When electrons in CsLaZnTe₃ (Cmcm) is calculated with HSE06+SOC, the Seebeck coefficient S at T = 300 K and doping concentration 1e+18 cm⁻³ is -496 μV/K, the Seebeck coefficient S at T = 300 K and doping concentration 1e+19 cm⁻³ is -302 μV/K and the Seebeck coefficient S at T = 300 K and doping concentration 1e+20 cm⁻³ is -127 μV/K.
When holes in CdSnSbP (Cc) is calculated with HSE06+SOC, the Seebeck coefficient S at T = 300 K and doping concentration 1e+18 cm⁻³ is 341 μV/K, the Seebeck coefficient S at T = 300 K and doping concentration 1e+19 cm⁻³ is 181 μV/K, the Seebeck coefficient S at T = 300 K and doping concentration 1e+20 cm⁻³ is 91 μV/K and the Seebeck coefficient S at T = 300 K and doping concentration 1e+21 cm⁻³ is 35 μV/K.